Simulation summary

| Crystal | Symmetry | Theory | Remark | Result |
|---|---|---|---|---|
| InAl3AsPSb2 | Cm | SevenNet-l3i5 (machine-learned potential) | - | cell volume 440.5 Å³; number of formula units Z 2 |
| B20 RhGe | P213 | DFT-PBEsol | - | cell volume (Z = 4) 113.7 Å³ |
| BiInSe3 | R3m | r²SCAN+rVV10 | - | cell volume (hexagonal axes, 15 atoms) 407.6 Å³ |
| Zr2WSiO8 | R3m | DFT-PBEsol | - | cell volume (hexagonal axes, Z = 3) 934.4 Å³; volume per atom 25.96 Å³ |
| Cr2CoPb | Fm-3m | DFT-PBE | - | cell volume (Z = 4) 258.5 Å³; volume per atom 16.16 Å³ |
| HfZr3S2Se6 | Pm | GFN1-xTB (tight binding) | doubtful: it relaxed to a cell whose proportions differ from the given one's by over 8% | cell volume 288.3 Å³; number of formula units Z 1 |
| Sr2CaUO6 | P21/c | DFT-r2SCAN | - | cell volume 305.0 Å³; number of formula units Z 2 |
| PtCu2 | C2/m | MEAM (force field) | - | cell volume (12 atoms) 156.2 Å³ |
| CdZn3S3Te | P3m1 | r²SCAN+rVV10 | - | cell volume 183.0 Å³; number of formula units Z 1; volume per atom 22.87 Å³ |
| Ag2CdSiS3Te | P1 | DFT-PBEsol | - | cell volume (8 atoms) 188.2 Å³; volume per atom 23.53 Å³ |
| Sr3CaCl8 | I4/mmm | DFT (LDA) | - | cell volume 615.6 Å³; number of formula units Z 2; volume per atom 25.65 Å³ |
| ThCr2Si2-type BaPd2As2 | - | rVV10 | - | cell volume (10 atoms) 223.1 Å³; volume per atom 22.31 Å³ |
| Hf3Sn | Pm-3n | DFT-HSE06 | - | cell volume 174.5 Å³; number of atoms in the cell 8 |
| SrZn | P63/mmc | DFT-r2SCAN | - | cell volume (Z = 2) 126.1 Å³ |
| SrCa6Si | P4/mmm | SevenNet-0 (machine-learned potential) | - | cell volume 292.0 Å³; number of formula units Z 1 |
| Sc2MoAl2Ga | C2/m | PET-OMAD-S (machine-learned potential) | - | cell volume (Z = 2) 209.5 Å³ |
| InAl3AsSb3 | Cm | PET-OMAD-S (machine-learned potential) | - | cell volume 458.1 Å³; number of atoms in the cell 16 |
| NaLuRuH6 | F-43m | r²SCAN+SOC | - | cell volume (36 atoms) 325.8 Å³ |
| VIr3 | Pm-3m | DFT-PBEsol | - | cell volume 54.71 Å³; number of formula units Z 1 |
| C15 HfW2 | Fd-3m | DFT-r2SCAN | - | cell volume 436.6 Å³; number of formula units Z 8 |
| IrBe | P-6m2 | DFT-r2SCAN | - | cell volume 22.72 Å³; number of atoms in the cell 2 |
| Ag2ZnSiSeS3 | Cm | r²SCAN+rVV10 | - | cell volume 339.0 Å³; number of atoms in the cell 16; volume per atom 21.19 Å³ |
| Ba2Ir2S5 | P21/m | DFT-r2SCAN | - | cell volume 432.0 Å³; number of formula units Z 2; volume per atom 24.00 Å³ |
| LiCeO2 | P21/c | r²SCAN+U | - | cell volume (16 atoms) 203.4 Å³ |